With r²SCAN+U+rVV10, we obtain for FeAuBr5 (space group C2/c) an average Bader charge of Fe of 1.40 e, an average Bader charge of Au of 0.47 e and an average Bader charge of Br of -0.37 e.
With r²SCAN+U, we obtain for Ni<sub>3</sub>B<sub>7</sub>O<sub>13</sub>I (space group F-43c) an average Bader charge of Ni of 1.32 e, an average Bader charge of B of 2.43 e, an average Bader charge of O of -1.58 e and an average Bader charge of I of -0.45 e.
With r2SCAN meta-GGA, we obtain for PtCu<sub>2</sub>Au<sub>6</sub> (space group C2/m) an average Bader charge of Pt of -0.13 e, an average Bader charge of Cu of 0.39 e and an average Bader charge of Au of -0.11 e.
With r2SCAN meta-GGA, we obtain for La<sub>3</sub>MgCo (space group C2/m) an average Bader charge of La of 0.76 e, an average Bader charge of Mg of -0.80 e and an average Bader charge of Co of -1.48 e.
Calculations on Zr<sub>4</sub>TiFe<sub>5</sub> (space group P4/mmm) with r2SCAN meta-GGA yield an average Bader charge of Zr of 1.21 e, an average Bader charge of Ti of 1.16 e and an average Bader charge of Fe of -1.20 e.
Calculations on blossite (Cu<sub>2</sub>V<sub>2</sub>O<sub>7</sub>) with r2SCAN meta-GGA yield an average Bader charge of Cu of 1.30 e, an average Bader charge of V of 2.28 e and an average Bader charge of O of -1.02 e.
Calculations on LaAuTe<sub>2</sub> (space group Pbcm) with r²SCAN+rVV10 yield an average Bader charge of La of 1.73 e, an average Bader charge of Au of -0.42 e and an average Bader charge of Te of -0.65 e.
With r2SCAN meta-GGA, we obtain for Mo<sub>2</sub>B<sub>3</sub> (space group Cmcm) an average Bader charge of Mo of 0.90 e and an average Bader charge of B of -0.60 e.
With r2SCAN meta-GGA, we obtain for Sc<sub>6</sub>MgBi<sub>2</sub> (space group P-62m) an average Bader charge of Sc of 1.00 e, an average Bader charge of Mg of -1.81 e and an average Bader charge of Bi of -2.09 e.
With r2SCAN meta-GGA, we obtain for CsKReF<sub>6</sub> (space group P-31c) an average Bader charge of Cs of 0.95 e, an average Bader charge of K of 0.91 e, an average Bader charge of Re of 2.52 e and an average Bader charge of F of -0.73 e.
With r2SCAN meta-GGA, we obtain for Ti<sub>6</sub>Sn<sub>2</sub>Sb (space group P-62m) an average Bader charge of Ti of 0.97 e, an average Bader charge of Sn of -1.84 e and an average Bader charge of Sb of -2.13 e.
Calculations on CsMgScTe<sub>3</sub> (space group Cmcm) with r²SCAN+rVV10 yield an average Bader charge of Cs of 0.78 e, an average Bader charge of Mg of 1.60 e, an average Bader charge of Sc of 1.72 e and an average Bader charge of Te of -1.37 e.
Calculations on C<sub>16</sub>H<sub>10</sub>N<sub>4</sub> (space group P2<sub>1</sub>/c) with r²SCAN+rVV10 yield an average Bader charge of C of 0.26 e, an average Bader charge of H of 0.08 e and an average Bader charge of N of -1.26 e.
Calculations on Th<sub>3</sub>P<sub>4</sub> (space group I-43d) with r2SCAN meta-GGA yield an average Bader charge of Th of 2.03 e and an average Bader charge of P of -1.53 e.
With r2SCAN meta-GGA, we obtain for BaY2O4 (space group Pnma) an average Bader charge of Ba of 1.51 e, an average Bader charge of Y of 2.19 e and an average Bader charge of O of -1.47 e.
Calculations on Y<sub>6</sub>AlSe<sub>3</sub>S<sub>2</sub> (space group C2/m) with r2SCAN meta-GGA yield an average Bader charge of Y of 1.67 e, an average Bader charge of Al of -1.92 e, an average Bader charge of Se of -1.56 e and an average Bader charge of S of -1.72 e.
Calculations on Hg<sub>2</sub>PdNpO<sub>6</sub> (space group C2/m) with r²SCAN+U yield an average Bader charge of Hg of 1.08 e, an average Bader charge of Pd of 0.99 e, an average Bader charge of Np of 2.82 e and an average Bader charge of O of -0.99 e.
With r²SCAN+U, we obtain for Mg<sub>3</sub>MnO<sub>4</sub> (space group Pmmm) an average Bader charge of Mg of 1.75 e, an average Bader charge of Mn of 1.47 e and an average Bader charge of O of -1.68 e.
Calculations on Ba<sub>3</sub>Ir<sub>4</sub>Zn<sub>2</sub> (space group C2/m) with r2SCAN meta-GGA yield an average Bader charge of Ba of 1.20 e, an average Bader charge of Ir of -0.98 e and an average Bader charge of Zn of 0.16 e.
Calculations on YMg<sub>11</sub>Ni (space group C2/m) with r2SCAN meta-GGA yield an average Bader charge of Y of 1.36 e, an average Bader charge of Mg of 0.82 e and an average Bader charge of Ni of -6.37 e.
With r²SCAN+rVV10, we obtain for AgAuI<sub>6</sub> (space group P-1) an average Bader charge of Ag of 0.39 e, an average Bader charge of Au of 0.12 e and an average Bader charge of I of -0.09 e.
Calculations on Ca<sub>2</sub>Pd<sub>4</sub>Sb<sub>3</sub> (space group Cmce) with r2SCAN meta-GGA yield an average Bader charge of Ca of 1.41 e, an average Bader charge of Pd of -0.66 e and an average Bader charge of Sb of -0.07 e.
Calculations on Ca2RhVO6 (space group P21/c) with r2SCAN meta-GGA yield an average Bader charge of Ca of 1.61 e, an average Bader charge of Rh of 1.45 e, an average Bader charge of V of 2.32 e and an average Bader charge of O of -1.16 e.
Calculations on Sr<sub>3</sub>InAs<sub>3</sub> (space group Pnma) with r²SCAN+rVV10 yield an average Bader charge of Sr of 1.42 e, an average Bader charge of In of 0.57 e and an average Bader charge of As of -1.61 e.
Calculations on Ca<sub>5</sub>P<sub>2</sub> (space group C2/c) with r²SCAN+rVV10 yield an average Bader charge of P of -2.32 e.
With r2SCAN meta-GGA, we obtain for Y<sub>5</sub>Ag (space group C2/m) an average Bader charge of Ag of -2.02 e.
Calculations on Hf2TaFe3 (space group P4/mmm) with r2SCAN meta-GGA yield an average Bader charge of Hf of 1.26 e, an average Bader charge of Ta of 0.82 e and an average Bader charge of Fe of -1.12 e.
With r²SCAN+rVV10, we obtain for SbTeSe<sub>3</sub> (space group P2<sub>1</sub>/m) an average Bader charge of Sb of 0.96 e, an average Bader charge of Te of 0.57 e and an average Bader charge of Se of -0.51 e.
Calculations on monoclinic Na<sub>3</sub>VF<sub>6</sub> with r²SCAN+U yield an average Bader charge of Na of 0.91 e, an average Bader charge of V of 2.11 e and an average Bader charge of F of -0.81 e.
With r²SCAN+rVV10, we obtain for Tl6ICl5 (space group C2/m) an average Bader charge of Tl of 0.70 e, an average Bader charge of I of -0.56 e and an average Bader charge of Cl of -0.73 e.
Calculations on Li<sub>2</sub>CuO<sub>2</sub> (space group Immm) with r²SCAN+U yield an average Bader charge of Li of 0.88 e, an average Bader charge of Cu of 1.05 e and an average Bader charge of O of -1.41 e.
With r²SCAN+U, we obtain for NbVO4 (space group C2221) an average Bader charge of Nb of 2.90 e, an average Bader charge of V of 1.97 e and an average Bader charge of O of -1.22 e.